First-principles data

Calculations on K2ZrI2Br4 (C2/m, #12) with r²SCAN+rVV10 yield a band centre from the valence band top (filled shells, Br 4p) of -1.75 eV.
Calculations on NbCoPd7 (Imm2) with DFT (r2SCAN) yield a density of 11.20 g/cm³, an energy above competing phases of 46 meV/atom, a cohesive energy of 4.66 eV/atom and a states at Fermi level of 0.55 per eV per atom.
Calculations on electrons in the conduction band of Ba3GeO5 (I4/mcm, #140) with HSE06 + SOC yield a Seebeck coefficient at 600 K (doping 1e+18 per cm³) of -487 μV/K, a Seebeck coefficient at 600 K (doping 1e+19 per cm³) of -294 μV/K, a Seebeck coefficient at 600 K (doping 1e+20 per cm³) of -144 μV/K and a Seebeck coefficient at 600 K (doping 1e+21 per cm³) of -99 μV/K.
With DFT (r2SCAN), we obtain for the (10-11) facet of epsilon-nickel nitride (non-spin-polarized) a work function of 4.5 eV.